the study of adsorption in HSE06+D4 (starting from r2SCAN+rVV10's structures) gives the (100) facet of wurtzite-derived zinc antimony nitride a ΔE_O* (HSE06+D4) of 2.64 eV, a ΔE_S* (HSE06+D4) of 0.10 eV and an E_ads(O) − E_ads(S) (HSE06+D4) of 2.54 eV. the study of adsorption in HSE06+D4 (starting from r2SCAN's structures) gives the (31-2) facet of monoclinic Sc5GeTe4 (space group #12) a ΔE_O* (HSE06+D4) of -1.115 eV.